Calculations on La₂Pt₃Ga₄Sn (P-4m2) with DFT (r2SCAN) yield an absorption of a small sphere in water (400 to 700 nm) of 18 μm²/μm³ and an absorption of a small sphere in water (700 to 1350 nm) of 6.1 μm²/μm³.

With r²SCAN+U shifted to the HSE06 gap, we obtain for MnFe₃Sb₂(PO₄)₆ (P1) a refractive index at long wavelengths of 1.80, an electronic permittivity of 3.25, a refractive index at 589 nm of 1.85, a birefringence at long wavelengths of 0.071, a birefringence at 589 nm of 0.081 and a Abbe number of 23.

Calculations on alpha-quartz-type BAsO₄ (at 300 kelvin) with DFT (r2SCAN) yield a lattice thermal conductivity (a) of 8.7 W/(m K), a lattice thermal conductivity (b) of 8.7 W/(m K) and a lattice thermal conductivity (c) of 17 W/(m K).

With r²SCAN+rVV10 with HSE06 band edges, we obtain for Pm-3m Ti3AlN(110) on F-43m VFeSb(110) (remark: this method failed a lab check: a barrier's change between two metals on one substrate) an electron barrier of 0.67 eV and a hole barrier of 0.78 eV.

With r²SCAN+rVV10, we obtain for EuTe (Pm-3m) a mean Bader basin volume (Eu) of 22.0 Å³ and a mean Bader basin volume (Te) of 40.5 Å³.

Calculations on Ge₃N₄ deposited on Ge(001), slab 3 of 3 with r²SCAN+rVV10 (remark: an idealized interface; not checked against measurements) yield an inverse interface capacitance with frozen ions of -0.2 m²/F and an added equivalent oxide thickness with frozen ions of -0.1 Å.

Calculations on ordered Hg₀.₆Zn₀.₄Se₀.₄Te₀.₆ (Imm2) with DFT (PBEsol) yield a volume of 29.3 Å³/atom.

With vdW-DF-cx, we obtain for Zr₆GaGe (P-6m2) (remark: doubtful) a density of states within about 0.2 eV of the Fermi level of 0.620 states/eV per atom.

With hybrid DFT (HSE06), we obtain for Zr₃SeCl₇ (P3m1) a sizes of the largest moments within atomic spheres (Zr) of 0.49 μB.

Calculations on CaCuAlSi₂ (I-4m2) with DFT (r2SCAN) yield a colour CIELAB (L*) of 75, a colour CIELAB (a*) of 0.00, a colour CIELAB (b*) of -6 and a colour CIELAB (C*) of 6.

With HSE12, we obtain for the CsVI₃(10-10) surface (P6₃/mmc) (thickness t = 20.7 Å) (remark: not the ground state) a net magnetic moment of 0.60 μB/atom.

Calculations on CuAlGeSe₄ (I-4) with HSE06 + spin-orbit coupling yield a undoped Seebeck coefficient (a, 900 K) of -367 μV/K and a undoped Seebeck coefficient (c, 900 K) of -435 μV/K.